Within r²SCAN+rVV10, SnSc2Au2S4 (Cm) is found to have a unit cell volume (144 atoms) of 2962 Å³. Within r2SCAN, AlHfC2 (P4/mmm) is found to have a unit cell volume of 45.68 Å³, a number of formula units Z of 1 and a volume per atom of 11.42 Å³. cubic perovskite HfPbO3 was studied in PBEsol+U, where its unit cell volume equals 69.50 Å³, its number of atoms in the cell equals 5 and its volume per atom equals 13.90 Å³. Within PBEsol, Au3Pt3Mn2 (Pmmm) is found to have a unit cell volume of 123.3 Å³ and a number of formula units Z of 1.